We ran r²SCAN+SOC on tetragonal intermetallic MgTaNi14 (P4/mmm) and found that its magnetic hardness parameter is 1.18, its bound on the energy product is 43 kJ/m³ and its spin magnetisation is 0.47 T.